Calculated properties

When SrAu2Sb2 (strontium gold antimonide) (space group P2_1/m) is calculated with r2SCAN+rVV10, the electronic density of states N(E_F) with SO coupling is 0.26 per eV per atom.
When Ba2Zn2B6O13(001) (space group P-1) (Zn-terminated, with 2 O beneath, from the bulk band edges) is calculated with HSE, the VBM depth below vacuum is 7.17 eV.
When Li2SrMnCl6 (lithium strontium manganese chloride) (space group R3) is calculated with r2SCAN+U, the conduction-band effective mass is 18.00 mₑ.
When Cu2C (copper carbide) (space group Cmmm) is calculated with r²SCAN, the ΔH_f is 0.53 eV atom⁻¹.
When electrons in ZrOSe (space group P213) is calculated with r2SCAN + spin-orbit coupling, the absolute Seebeck coefficient S(T = 900 K) at doping level N = 1e+18 cm⁻³ is -774 μV K⁻¹, the absolute Seebeck coefficient S(T = 900 K) at doping level N = 1e+19 cm⁻³ is -575 μV K⁻¹, the absolute Seebeck coefficient S(T = 900 K) at doping level N = 1e+20 cm⁻³ is -377 μV K⁻¹ and the absolute Seebeck coefficient S(T = 900 K) at doping level N = 1e+21 cm⁻³ is -184 μV K⁻¹.
We ran PBEsol + spin-orbit coupling on the Ni-Ir compound NiIr8 (space group I4/mmm) and found that its λ_ep is 0.44, its relative contribution of the three lowest phonon branches to λ is 10 %, its superconducting T_c is 0.69 K, its superconducting critical temperature T_c (anisotropic calculation) is 0.78 K, its superconducting transition temperature from the McMillan formula is 0.76 K and its critical temperature T_c estimated with the Allen–Dynes equation is 0.77 K.
When the Co-Pd-Zn compound CoPdZn2 (space group P4/mmm) is calculated with r²SCAN, the occupation n_3d per Co atom is 7.9, the occupied Co 3d band centre relative to E_F is -2.43 eV, the occupation n_4d per Pd atom is 9.5, the occupied Pd 4d band centre relative to E_F is -3.37 eV, the occupation n_3d per Zn atom is 10 and the occupied Zn 3d band centre relative to E_F is -7.53 eV.
We ran r²SCAN on the (100) face of La-Ni-In compound La2Ni2In (space group P4/mbm) (La-terminated, with Ni beneath) and found that its average surface stress (f_xx + f_yy)/2 (positive in tension) is 1.1 N/m.
When Hg3TeS2 (space group Cc) is calculated with r2SCAN+rVV10, the ΔH_f is -0.17 eV atom⁻¹.
When TaMnB (tantalum manganese boride) (space group Pmma) is calculated with r²SCAN, the electronic density of states N(E_F) with SO coupling is 0.31 per eV per atom and the cohesive energy including spin-orbit coupling is 6.20 eV atom⁻¹.
We ran OFR2 on V3Ta2NbC6 (vanadium tantalum niobium carbide) (space group P4mm) and found that its average volume per atom is 10.2 Å³/atom.
We ran GGA-PBEsol on the Mo-Ag-Au compound Mo16AgAu (space group C2/m) (-0.8% uniaxial strain along [100]) and found that its average volume per atom is 15.6 Å³/atom.